First-principles data

At the r²SCAN with HSE06 band edges level, interstitial O in La2W2O9 (space group P-1) shows a zero phonon line (hole capture at charge -1) of 2.65 eV and a relaxation energy (hole capture at charge -1) of 2.32 eV. At the PBEsol level, Co2MnAl4 (space group I4mm) (remark: not the ground state; doubtful) shows a lowest optical phonon at the zone centre (negative if imaginary) of 90.99 cm⁻¹. According to PBEsol+DMFT, Bi substituting for Ti in Ti6N2O (space group P-31m) (16.7% Bi) has a largest lasting moment of a d shell in the paramagnet of 0.098 μB and a largest instantaneous moment of a d shell of 1.562 μB. According to r²SCAN+U and HSE06, monoclinic YTiO$_3$ (space group Cc) (remark: signs depend on the cell's orientation) has a piezoelectric strain coefficient (d31) of -0.2 pC/N, a piezoelectric strain coefficient (d32) of 0.9 pC/N, a piezoelectric strain coefficient (d33) of -0.3 pC/N and a piezoelectric strain coefficient (d35) of -0.5 pC/N. According to r2SCAN, orthorhombic CuMnSnS$_4$ (space group Imma) has a resistivity times mean free path along worst axis of 63.3 ×10⁻¹⁶ Ω m² and a spin polarisation of current of 100 %. At the r2SCAN level, rhombohedral Ba$_2$Au$_6$GaSi$_2$ (space group R-3m) shows a mean Bader charge (Ba) of 1.44 e, a mean Bader charge (Au) of -0.87 e, a mean Bader charge (Ga) of 0.69 e and a mean Bader charge (Si) of 0.83 e. At the r2SCAN level, elpasolite K$_2$NaYF$_6$ shows a bulk modulus of 42 GPa. According to r2SCAN, orthorhombic CuP$_3$O$_9$ (space group P2$_1$2$_1$2$_1$) has a mean Bader basin volume (Cu) of 7.4 Å³, a mean Bader basin volume (P) of 2.8 Å³ and a mean Bader basin volume (O) of 14.4 Å³.